First-principles data

When Hf3NbO8 (#65) (under uniaxial strain of +4.5% in the [010] direction) is calculated with HISS, the calculated bandgap is 0.00 eV.